Computed values

- Na11Zn2O8 [Pmm2]: r2SCAN total magnetic moment per formula unit 1.00 μB
- rhombohedral Ca4Se3Te [R-3m]: r²SCAN+rVV10 total magnetic moment per formula unit 0.00 μB
- tetragonal AuFePt6 [P4/mmm]: WC total magnetic moment per formula unit 4.29 μB
- tetragonal LiMg4Pd2Pt4Tl [P4/nmm]: r2SCAN total magnetic moment per formula unit 0.00 μB